First-principles data

- Ga3AlPAs3 [R3m], +2.4% biaxial strain in the (11-20) plane: r2SCAN minimum optical phonon frequency ω_min at the Γ point (imaginary modes negative) 54.20 1/cm
- Pt2Ge2TeSe [P2_1], +2% [010] uniaxial strain: r2SCAN average volume per atom 20.0 Å³ per atom
- Ti2Cu3 [P4/nmm], neutral Ti vacancy, site 2c at 0.25 0.25 0.65, Ti-rich: r2SCAN energy of formation with atoms fixed at their unrelaxed positions 2.52 eV, net moment change 1.4 Bohr magnetons
- skutterudite CoAs3 [Im-3], interstitial Ag: the study of a defect (r²SCAN, against HSE06's band edges) defect formation energy at mid-gap under the most favorable growth conditions 2.00 eV, formation energy of the interstitial with the Fermi level at midgap, referenced to the pure element 2.00 eV
- Ni5In [Cmmm]: PET-OMat-S (machine-learned potential) shear modulus (VRH average) 64.97 GPa, Young's modulus (Voigt–Reuss–Hill average) 172.8 GPa, ν (Hill average) 0.330, vL (polycrystal) 5.258 km/s, speed of sound (shear waves, polycrystal) 2.650 km/s, ΘD (elastic) 384.1 K
- LiVCl4 [P-1]: HSE06 calculated energy band gap 2.72 eV
- Cs2TaBr5Cl [I4mm]: r²SCAN+rVV10 magnitude of CQ(Ta) 1250 MHz, highest ν_NQR(Ta) 268 MHz, Vzz(Cl) 6.40 ×10²¹ V/m², ηQ(Cl) 0.00, magnitude of CQ(Cl) 12.6 MHz, highest ν_NQR(Cl) 6.32 MHz
- LiRaLaTeO6 [F-43m]: HSE06 calculated energy band gap 5.16 eV
- BiCuO2 [P6_3/mmc]: r2SCAN energy offset between the first and second valence bands 0.50 eV
- Ba2ZrSeS3 [Immm]: r²SCAN+rVV10 Pugh's ratio B/G 2.03, longitudinal sound velocity 4.69 km/s, vt 2.56 km/s, average speed of sound 2.85 km/s, characteristic Debye temperature Θ 277 K, κph,min 0.58 W/m·K
- Sr2Ir3AuGa4 [P-4m2]: r2SCAN volume-normalised absorption cross-section of a small spherical particle in water over 400–700 nm 19 μm²/μm³, volume-normalised absorption cross-section of a small spherical particle in water over 700–1350 nm 5.1 μm²/μm³
- LaFePoO6 [P-31c]: HSE06 calculated energy band gap 2.73 eV